Compound & Space group & System & Method & Magnetic moment [μB per atom] \\
\hline
Ni$_{9}$Mn$_{2}$Hf & #139 & I4/mmm order with 56% unlike pairs & DFT (PBEsol) & 0.71 \\
CsIOF$_{4}$ & #62 & - & DFT (r2SCAN) & 0.00 \\